[r²SCAN+U] Ru2VO6 [P21/c]: volume of the conventional unit cell = 370.4 Å³, number of formula units Z = 4, volume per atom = 10.29 Å³
[PET-OMat-S (machine-learned potential)] PdRh₄Ti₃ [P4/mmm, No. 123]: volume of the conventional unit cell (8 atoms) = 119.3 Å³
[DFT-r2SCAN] LaPt2Si2 [P4/nmm]: volume of the conventional unit cell (Z = 2) = 183.0 Å³
[DFT-r2SCAN] Hf3AgN [Cmcm]: volume of the conventional unit cell (20 atoms) = 338.6 Å³, volume per atom = 16.93 Å³
[PET-MAD-S 1.6 (machine-learned potential)] AlAs₄Ga₃ [R3m, No. 160]: volume of the conventional unit cell (hexagonal axes) = 548.2 Å³, number of formula units Z = 3, volume per atom = 22.84 Å³
[DFT-r2SCAN] B₃CoTa₂ [P6/mmm, No. 191]: volume of the conventional unit cell = 122.4 Å³, number of atoms in the cell = 12, volume per atom = 10.20 Å³
[DFT-PBE] PbSi [P6₃/mmc, No. 194]: volume of the conventional unit cell (Z = 2) = 104.4 Å³
[PET-MAD-S 1.6 (machine-learned potential)] CuIn₄ [I4/mmm, No. 139] (remark: doubtful: it relaxed to a cell whose proportions differ from the given one's by over 8%): volume of the conventional unit cell (10 atoms) = 222.9 Å³